{"formula": "rutile SnO2", "xc": "LDA", "unit cell volume [Å³]": 70.46, "number of atoms in the cell": 6, "volume per atom [Å³]": 11.74}
{"formula": "cubic potassium iridium hydride (K2IrH6)", "sg": "Fm-3m", "xc": "r²SCAN", "unit cell volume (36 atoms) [Å³]": 548.3}